At the r²SCAN+rVV10 level, a (10-11)-oriented surface of InMo3Re3Te6Se2 (space group No. 146) shows a surface energy of 0.4 J m⁻².